{"formula": "Al2 Ni1", "sg": "P3̄m1, No. 164", "xc": "DFT-PBEsol", "volume of the conventional unit cell (3 atoms) [Å³]": 40.50}
{"formula": "Ba1 F4 Sn1", "sg": "P2₁/c, No. 14", "xc": "DFT-r2SCAN", "volume of the conventional unit cell [Å³]": 475.9, "number of formula units Z": 4, "volume per atom [Å³]": 19.83}
{"formula": "Al1 Pt1", "sg": "P4/mmm, No. 123", "xc": "DFT-r2SCAN", "volume of the conventional unit cell [Å³]": 28.83, "number of formula units Z": 1, "volume per atom [Å³]": 14.42}
{"formula": "Ir3 Nb1", "sg": "P6₃/mmc, No. 194", "xc": "DFT-r2SCAN", "volume of the conventional unit cell (8 atoms) [Å³]": 118.6}
{"formula": "S2 Sc2 Se1", "sg": "Fddd, No. 70", "xc": "r2SCAN+rVV10", "volume of the conventional unit cell (80 atoms) [Å³]": 1761}
{"formula": "Ir2 Ru1 Si1", "sg": "I4/mcm, No. 140", "xc": "DFT-r2SCAN", "volume of the conventional unit cell [Å³]": 217.6, "number of formula units Z": 4, "volume per atom [Å³]": 13.60}
{"formula": "Mo3 Re1 S8", "sg": "Pmm2, No. 25", "xc": "GFN1-xTB (tight binding)", "remark": "doubtful: it relaxed to a cell whose proportions differ from the given one's by over 8%", "volume of the conventional unit cell [Å³]": 212.9, "number of formula units Z": 1}
{"formula": "Ag1 S2 Sc1", "sg": "Fd3̄m, No. 227", "xc": "DFT-r2SCAN", "volume of the conventional unit cell [Å³]": 1240, "number of atoms in the cell": 64, "volume per atom [Å³]": 19.38}
{"formula": "Co1 O4 V1", "sg": "C2/m, No. 12", "xc": "PET-OMat-S (machine-learned potential)", "volume of the conventional unit cell [Å³]": 264.0, "number of atoms in the cell": 24}
{"formula": "Al4As3P", "sg": "P-43m", "xc": "PET-OMat-S+D3(BJ) (machine-learned potential)", "volume of the conventional unit cell [Å³]": 176.8, "number of formula units Z": 1}
{"formula": "Co1 Ge4 Pd1 Pt2", "sg": "Pm, No. 6", "xc": "PET-OMat-S (machine-learned potential)", "volume of the conventional unit cell [Å³]": 127.3, "number of atoms in the cell": 8, "volume per atom [Å³]": 15.91}
{"formula": "I6 K4 Pb1", "sg": "Pbam, No. 55", "xc": "DFT (LDA)", "volume of the conventional unit cell (Z = 2) [Å³]": 828.1}
{"formula": "Ta1 Te4", "sg": "P4/mcc, No. 124", "xc": "DFT-PBE", "volume of the conventional unit cell (Z = 2) [Å³]": 303.7, "volume per atom [Å³]": 30.37}
{"formula": "Ca2 Mg1 Pd2", "sg": "C2/m, No. 12", "xc": "SOGGA", "volume of the conventional unit cell (Z = 2) [Å³]": 219.8}
{"formula": "Ag2GeS3", "sg": "Cmc21", "xc": "rSCAN", "volume of the conventional unit cell (24 atoms) [Å³]": 536.3}
{"formula": "F7 K1 Mg1 Ni1", "sg": "P1̄, No. 2", "xc": "DFT-r2SCAN", "volume of the conventional unit cell [Å³]": 249.6, "number of formula units Z": 2}
{"formula": "MgZn2SeTe2", "sg": "P3m1", "xc": "DFT-PBEsol", "volume of the conventional unit cell (Z = 1) [Å³]": 165.6, "volume per atom [Å³]": 27.60}
{"formula": "Ca1 H1 Mg1 N1", "sg": "I4̄m2, No. 119", "xc": "WC", "volume of the conventional unit cell [Å³]": 211.5, "number of formula units Z": 4}
{"formula": "CrB-type VB", "sg": "Cmcm, No. 63", "xc": "PET-OMAD-S (machine-learned potential)", "volume of the conventional unit cell [Å³]": 70.89, "number of atoms in the cell": 8}
{"formula": "WMoCuAl5", "sg": "P4/mmm", "xc": "DFT-PBE", "volume of the conventional unit cell (8 atoms) [Å³]": 118.4}
{"formula": "P1 Pt1 Y1", "sg": "P6₃/mmc, No. 194", "xc": "DFT-r2SCAN", "volume of the conventional unit cell (6 atoms) [Å³]": 114.1}
{"formula": "zinc blende GaP", "xc": "optB86b-vdW", "volume of the conventional unit cell (8 atoms) [Å³]": 164.4, "volume per atom [Å³]": 20.55}
{"formula": "Al3Ga2N3As2", "sg": "C2", "xc": "DFT-PBEsol", "volume of the conventional unit cell [Å³]": 294.6, "number of atoms in the cell": 20}
{"formula": "Ga2 Th1", "sg": "P6/mmm, No. 191", "xc": "PET-OMat-S (machine-learned potential)", "volume of the conventional unit cell (Z = 1) [Å³]": 67.14}